DFT results

According to DFT-r2SCAN, GaRuNiSc6 (Immm, orthorhombic) has a density ρ of 4.62 g cm⁻³, an energy of cohesion of 4.68 eV atom⁻¹ and an electronic DOS g(EF) of 0.83 per eV per atom. According to DFT-PBEsol, CsCl-type CdSc has a logarithmic average phonon frequency ω_log of 12.6 meV and an electron–phonon coupling constant times mean square phonon energy of 73 meV².